DFT results

Calculations on CsSi (I41/acd) with r2SCAN meta-GGA yield a unit-cell volume (Z = 32) of 2420 Å³.

Calculations on orthorhombic Sr₂ZnAsBi (Cmc2₁) with GGA-PBEsol yield a cell volume V (20 atoms) of 599.5 Å³.

Calculations on tetragonal Pd₅Pb₇ (I4mm) with r2SCAN meta-GGA yield a volume of the conventional unit cell of 558.4 Å³, a number of formula units Z of 2 and a volume per atom of 23.27 Å³.

With r²SCAN+D3(BJ)-ATM, we obtain for cubic In₄SbN₃ (P4̄3m) a cell volume of 155.4 Å³ and a number of formula units Z of 1.

Calculations on rhombohedral La₂AuAl₆Ge₄ (R3̄m) with GGA-PBEsol yield a cell volume V (hexagonal axes) of 821.0 Å³ and a number of atoms in the cell of 39.

With HSE06 hybrid DFT, we obtain for triclinic RhIr₃S₆ (P1̄) a volume of the conventional unit cell of 311.0 Å³, a number of atoms in the cell of 20 and a volume per atom of 15.55 Å³.

Calculations on Ta3W3Li4 (Amm2) with DFT-LDA yield a cell volume (Z = 2) of 317.9 Å³.

Calculations on tetragonal GeTe₂ (P4₁2₁2) with MACE-MPA-0 (machine-learned potential) (remark: doubtful: it relaxed to a cell whose proportions differ from the given one's by over 8%) yield a unit cell volume (Z = 4) of 395.4 Å³.